## CsYV2O6 (P4/mmm)
PBE results
remark: another spin order may be lower
total magnetic moment per formula unit: 1.95 μB